Q: What does PBE+U give for Re₆Pb₂MnO₁₈ in R3̄m, #166 (remark: another spin order may be lower)?
A: The total magnetic moment per formula unit is 7.61 μB.

Q: What does r2SCAN give for BiGaO3 in Pm?
A: The total magnetic moment per formula unit is 0.00 μB.

Task: estimate the HSE06 result for Cu₂MnZrSe₄ in Fmm2, #42.
Answer: total magnetic moment per formula unit 0.00 μB

Q: What does r2SCAN give for KLa₂AuTe₆ in P4/nmm, #129?
A: The total magnetic moment per formula unit is 0.00 μB.

Q: What does r2SCAN give for SnSbSe₃ in P3̄m1, #164?
A: The total magnetic moment per formula unit is 0.00 μB.

Q: What does HSE06 give for cubic Li₃Bi?
A: The total magnetic moment per formula unit is 0.00 μB.

Task: estimate the r2SCAN+rVV10 result for BaRhPd₇Bi₂₄ in R3, #146.
Answer: total magnetic moment per formula unit 0.00 μB

Task: estimate the r2SCAN+rVV10 result for AuInMoS₄ in P1, #1.
Answer: total magnetic moment per formula unit 0.00 μB

Q: What does r2SCAN+rVV10 give for Y₂Re₂I in R3̄m, #166?
A: The total magnetic moment per formula unit is 0.00 μB.

Q: What does r2SCAN give for Mn2FeNi4Al in P4/mmm?
A: The total magnetic moment per formula unit is 13.50 μB.

Q: What does HISS give for MgRh₄CoGa₂ in P4/mmm, #123 (remark: another spin order may be lower)?
A: The total magnetic moment per formula unit is 3.18 μB.

Q: What does r2SCAN give for LuGaBr in P-3m1?
A: The total magnetic moment per formula unit is 0.00 μB.

Task: estimate the r2SCAN result for ThZr₂SbO₄ in P4/mmm, #123.
Answer: total magnetic moment per formula unit 0.00 μB

Q: What does r2SCAN+rVV10 give for CuAl₂SbO₆ in Pnnm, #58?
A: The total magnetic moment per formula unit is 0.00 μB.

Q: What does r2SCAN0 give for NeCs₂SiF₆ in Fm3̄m, #225?
A: The total magnetic moment per formula unit is 0.00 μB.

Q: What does PBEsol give for Y₂MnPd₄As₃ in P4̄m2, #115 (remark: another spin order may be lower)?
A: The total magnetic moment per formula unit is 4.41 μB.

Task: estimate the r2SCAN+rVV10 result for Ba₂Bi₃ in Immm, #71.
Answer: total magnetic moment per formula unit 0.00 μB

Q: What does r2SCAN give for Pd₃PtNi₈ in C2/m, #12 (remark: another spin order may be lower)?
A: The total magnetic moment per formula unit is 7.81 μB.

Task: estimate the PBEsol result for LaYMn4Si4 in Cmmm (remark: another spin order may be lower).
Answer: total magnetic moment per formula unit 6.75 μB

Task: estimate the r2SCAN+rVV10 result for ThOI₂ in C2/m, #12.
Answer: total magnetic moment per formula unit 0.00 μB

Q: What does WC give for Mn2As in P4/nmm (remark: other calculations of this phase find no net moment)?
A: The total magnetic moment per formula unit is 5.90 μB.

Task: estimate the r2SCAN result for MnCr₂O₆ in Pnnm, #58.
Answer: total magnetic moment per formula unit 1.00 μB

Q: What does HSE06 give for LaCuOSe in P4/nmm, #129?
A: The total magnetic moment per formula unit is 0.00 μB.

Task: estimate the r2SCAN result for PtNiCu₂ in Pmm2, #25 (remark: another spin order may be lower).
Answer: total magnetic moment per formula unit 0.83 μB

Q: What does PBEsol give for UGeSe in I4/mmm, #139 (remark: other calculations of this phase find no net moment)?
A: The total magnetic moment per formula unit is 1.81 μB.

Q: What does PBEsol give for SrCuNi2F8 in Cmmm (remark: doubtful: two programs disagree under PBEsol; other calculations of this phase find no net moment)?
A: The total magnetic moment per formula unit is 4.14 μB.

Q: What does r2SCAN+U give for Mg₄Ni₂SiO₈ in I4/mmm, #139?
A: The total magnetic moment per formula unit is 0.00 μB.

Task: estimate the r2SCAN result for SrCuFe2F8 in Cmmm (remark: another spin order may be lower).
Answer: total magnetic moment per formula unit 9.0 μB

Q: What does PBEsol+U give for ZnCrP2O7 in P1 (remark: another spin order may be lower)?
A: The total magnetic moment per formula unit is 4.00 μB.

Task: estimate the r2SCAN result for BeZnP2 in Pca21.
Answer: total magnetic moment per formula unit 0.00 μB

Task: estimate the r2SCAN result for Ba₃CuPdO₅ in Cmmm, #65.
Answer: total magnetic moment per formula unit 0.00 μB

Task: estimate the PBE result for Na₄CoO₄ in P1̄, #2.
Answer: total magnetic moment per formula unit 0.00 μB